Calculated properties

1. CrMnIr6 (P-6m2, No. 187): r²SCAN net magnetic moment μ 0.1 μ_B/atom